Computed values

1. rock-salt GeSe [Fm-3m]: r²SCAN colour CIELAB (L*) 89, colour CIELAB (a*) -7, colour CIELAB (b*) 4, colour CIELAB (C*) 8